Simulation summary

harmonic phonons in HSE06 (as a correction to r²SCAN's) predicts that SrMg<sub>2</sub>N<sub>2</sub> (space group #164) has a minimum Γ-point optical mode frequency with the HSE06 hybrid functional (imaginary modes negative) of 140 1/cm, a HSE06 highest zone-center phonon frequency without the non-analytical correction of 515 1/cm, a wavenumber of the softest cell-doubling phonon with the HSE06 hybrid functional (negative when imaginary) of 90 1/cm, a frequency of the most unstable phonon mode in HSE06 (negative, or 0 if all modes are stable) of 0 1/cm, a highest phonon wavenumber from the HSE06 hybrid functional of 605 1/cm and an average vibrational frequency calculated with the HSE06 hybrid functional of 323 1/cm.